Simulation summary

Compound & Space group & Functional & Result \\
\hline
tetragonal Mn$_{3}$Co$_{4}$Si & P4/mmm, no. 123 & DFT-r2SCAN & conventional cell volume 90.06 Å³; number of formula units Z 1; volume per atom 11.26 Å³ \\
RbBe2F5 & C2 & PBEsol+D3(BJ) & conventional cell volume 217.7 Å³; number of atoms in the cell 16 \\